Crystal, Symmetry, System, Method, Site-averaged isomer shift δIS (rel. to SmPd₃ source) [mm/s]
GdPS, No. 62, 155Gd nuclear gamma resonance (NGR) spectrum, DFT-r2SCAN, 0.59